Simulation summary

We ran DFT-HSE06 on monoclinic NaO<sub>2</sub>F<sub>2</sub> (#12) and found that its lowest optical phonon at the zone centre (negative if imaginary) is -56.71 cm⁻¹.